Simulation summary

Experimentally, BaO (Fm-3m) has a density of 5.992 g/cm³ (rock salt, 298 K, X-ray density) and a cohesive energy of 233.3 kcal/mol, or 5.058 eV per atom.
Task: estimate the r2SCAN result for rock salt BaO in Fm3̄m, cubic.
Answer: ρ_calc 5.98 g/cm3, energy above the convex hull of competing phases -511 meV atom⁻¹ and cohesive energy 5.20 eV atom⁻¹

Q: What does r2SCAN give for orthorhombic Sr₃As₂ in Cmcm, orthorhombic?
A: The ρ_calc is 4.02 g/cm3 and the cohesive energy is 3.52 eV atom⁻¹.